[PBEsol+DMFT] HfTi2Si2 (P4/mbm), (100) face, 3.4 Å slab: Sommerfeld coefficient γ = 23.725 mJ/(mol K²)